Formula; Space group; Method; Result
Nb3Ni; Pm-3n, no. 223; r2SCAN; "cell volume V 130.3 Å³; number of atoms in the cell 8"
NaTlAgMgSbSe4; R3m, no. 160; r2SCAN+rVV10; cell volume V (hexagonal axes, Z = 3) 688.0 Å³
LaGaTe2; Cmcm, no. 63; r2SCANh; unit cell volume (16 atoms) 531.8 Å³
MnRh; Pm-3m, no. 221; PBEsol; "unit-cell volume 26.67 Å³; number of formula units Z 1"
GdPtPO; P4/nmm, no. 129; r2SCAN; "cell volume V 132.2 Å³; number of formula units Z 2"
Ga2NP; P3m1, no. 156; PBE; "cell volume (4 atoms) 64.56 Å³; volume per atom 16.14 Å³"
HfSi2O6; C222; PET-OMAD-S (machine-learned potential); conventional cell volume (18 atoms) 304.7 Å³
Ti5Pb3; P6_3/mcm, no. 193; r2SCAN; "unit cell volume 319.6 Å³; number of formula units Z 2"
TaWCN; Cm, no. 8; PBEsol; unit-cell volume (8 atoms) 84.08 Å³
TcSi15N31F; R3, no. 146; r2SCAN; "unit cell volume (hexagonal axes) 1084 Å³; number of atoms in the cell 144; volume per atom 7.530 Å³"
Mn2GeBr6; C2/m, no. 12; rVV10; cell volume (Z = 2) 504.9 Å³
LaFCl2; P63/mmc; r2SCAN+D3(BJ); "volume of the unit cell 190.9 Å³; number of atoms in the cell 8"
Mg4SnZnO6; P-3m1, no. 164; vdW-DF3-opt2; unit-cell volume (Z = 1) 126.4 Å³
TaNi2Si2; Fmmm, no. 69; r2SCAN; "unit cell volume 253.0 Å³; number of atoms in the cell 20; volume per atom 12.65 Å³"
VReS4; Pmma, no. 51; r2SCAN+rVV10; "volume of the unit cell 414.7 Å³; number of formula units Z 4"
In3AlAs2Sb2; P-4m2, no. 115; MACE-MPA-0+D3(BJ) (machine-learned potential); "volume of the unit cell (8 atoms) 238.1 Å³; volume per atom 29.77 Å³"
CoNi3S4; P-43m, no. 215; PET-OMat-S (machine-learned potential); volume of the conventional unit cell (8 atoms) 134.7 Å³
Ba2SrCaTe4; P2/m, no. 10; r2SCAN; "unit-cell volume 315.3 Å³; number of formula units Z 1"
Ti6GaGe5Sb4Te2; Pmm2, no. 25; r2SCAN; "unit cell volume (Z = 1) 351.9 Å³; volume per atom 19.55 Å³"
Cd3Si8C8; P3m1; PBEsol; volume of the unit cell (Z = 3) 681.7 Å³
CuAl8; I4/mmm, no. 139; PET-OMAD-S (machine-learned potential); "volume of the unit cell 278.8 Å³; number of atoms in the cell 18"
Cu3PAs; Cmme, no. 67; PET-MAD-S 1.6 (machine-learned potential); "cell volume 323.9 Å³; number of formula units Z 4"
B2 ScCd; -; r2SCAN; "cell volume 43.66 Å³; number of formula units Z 1; volume per atom 21.83 Å³"
BeZnSeTe; R3m; PBEsol0; unit cell volume (hexagonal axes, 12 atoms) 263.7 Å³
Hf3Zr2S6Se4; P3m1; rVV10; "cell volume (15 atoms) 361.0 Å³; volume per atom 24.06 Å³"
TiNbC; P3m1; PBE; "cell volume V 40.77 Å³; number of formula units Z 1"
EuHF3; P2_1/m, no. 11; r2SCAN; volume of the unit cell (10 atoms) 119.2 Å³
Ba3Al2; P-3m1, no. 164; PET-OMAD-S (machine-learned potential); "unit-cell volume (Z = 1) 199.9 Å³; volume per atom 39.97 Å³"
Pb2Nb2O3(SeO3)4; C2/c, no. 15; PBE0; "unit-cell volume 1468 Å³; number of atoms in the cell 92; volume per atom 15.96 Å³"
K4IrCuSn9; Fmm2, no. 42; r2SCAN+rVV10; unit cell volume (60 atoms) 2032 Å³
2H β-GaSe; -; PBE+D3(BJ); unit-cell volume (Z = 4) 196.4 Å³
WSiN2; P3m1; r2SCAN; cell volume V (4 atoms) 41.54 Å³